DFT results

| Compound | Space group | Method | Result |
|---|---|---|---|
| TiMnRuAl | F-43m | GGA-PBEsol | volume of the conventional unit cell (16 atoms) 213.1 Å³ |
| Hf₃GeO₈ | P4/mmm, tetragonal | r²SCAN | unit cell volume (12 atoms) 124.9 Å³; volume per atom 10.41 Å³ |
| Sr₂CuO₄ | I4/mmm, tetragonal | SevenNet-0 (machine-learned potential) | conventional cell volume 189.8 Å³; number of formula units Z 2 |
| ZrPt₈ | I4/mmm, tetragonal | r2SCAN+rVV10 | unit cell volume 279.7 Å³; number of formula units Z 2 |
| BeZn₃SeTe₃ | Cm, monoclinic | GGA-PBEsol | conventional cell volume 399.5 Å³; number of atoms in the cell 16 |
| La3Hg | P63/mmc | r²SCAN | conventional cell volume 253.4 Å³; number of formula units Z 2 |
| ScNbO₄ | P-4m2, tetragonal | r²SCAN | unit-cell volume (Z = 1) 63.55 Å³ |
| bcc Li | - | r2SCAN+D3(BJ) | conventional cell volume 40.49 Å³; number of atoms in the cell 2 |